Calculated properties

1. Ho4FeGa12 in Im-3m: DFT (r2SCAN) permittivity at 633 nm (ε1) -4.5, permittivity at 633 nm (ε2) 27
2. AuGa2PSe2 in I-4m2: DFT (LDA) energy of formation -0.29 eV/atom
3. cubic KY3F10, hafnium on the yttrium site: hybrid DFT (HSE06) transition level above valence band (+1/0) 7.92 eV, transition level below conduction band (+1/0) 1.24 eV, transition level above valence band (0/-1) 8.21 eV, transition level below conduction band (0/-1) 0.95 eV
4. MgCd2ZnTe4(110) in I-4, terminated by CdZnTe2 over Te, from the bulk band edges: hybrid DFT (HSE06) surface electron affinity 3.82 eV
5. Zn4V2O9 in P2_1, vanadium monovacancy, site 2a at 0.14 0.17 0.0: r2SCAN with HSE06 band edges (remark: further charges may be stable) transition level above valence band (-2/-4) 2.34 eV, transition level below conduction band (-2/-4) 1.65 eV, transition level above valence band (-4/-5) 2.62 eV, transition level below conduction band (-4/-5) 1.38 eV
6. Mg2Sc2Au3Zn in P-4m2, neutral gold antisite on the zinc site, 32-atom cell: DFT (r2SCAN) mean outward shift of the defect site's first shell of neighbours -0.010 Å, largest shift of a host atom 0.064 Å
7. Ca2YAl in P4mm: DFT (r2SCAN) electrons per atom (filled shells, Y 4d) 2.2, band centre from the Fermi level (filled shells, Y 4d) -1.22 eV, electrons per atom (filled shells, Al 3p) 2.6, band centre from the Fermi level (filled shells, Al 3p) -1.65 eV
8. YPd2Al9 in I4_1/amd: DFT (r2SCAN) unscreened plasma energy of free electrons 3.48 eV, least unscreened plasma energy over polarisations 3.04 eV, lowest plasmon 15.96 eV, plasmonic quality −ε1/ε2 at 633 nm 0.49, sunlight absorbed by an opaque piece 29 %, daylight through a 10 nm film 16 %